{"formula": "GeOS", "sg": "#24", "xc": "r2SCANh", "unit cell volume (12 atoms) [Å³]": 240.0}
{"formula": "NbSTe", "sg": "#74", "xc": "MACE-MPA-0 (machine-learned potential)", "unit cell volume [Å³]": 279.4, "number of atoms in the cell": 12}
{"formula": "In4GaAs4Sb", "sg": "#44", "xc": "r2SCAN+D3(BJ)", "unit cell volume [Å³]": 562.9, "number of formula units Z": 2}
{"formula": "CdZn4Se5", "sg": "#160", "xc": "PBEsol", "unit cell volume (hexagonal axes) [Å³]": 703.1, "number of atoms in the cell": 30}
{"formula": "NaGaPbO4", "sg": "#82", "xc": "HSE06", "unit cell volume (14 atoms) [Å³]": 236.8, "volume per atom [Å³]": 16.92}
{"formula": "Li2MgBr3Cl", "sg": "#38", "xc": "PET-OMat-S (machine-learned potential)", "unit cell volume (14 atoms) [Å³]": 326.2, "volume per atom [Å³]": 23.30}
{"formula": "HfV6Rh", "sg": "P4mm", "xc": "r2SCAN", "unit cell volume (16 atoms) [Å³]": 232.8}
{"formula": "ZrSe2", "sg": "R-3m", "xc": "LDA", "unit cell volume (hexagonal axes, Z = 3) [Å³]": 219.6, "volume per atom [Å³]": 24.40}